First-principles data

We ran PBE+D4 on ordered Al0.75Ga0.25P (space group P-43m) and found that its volume of the unit cell is 162.0 Å³ and its number of atoms in the cell is 8.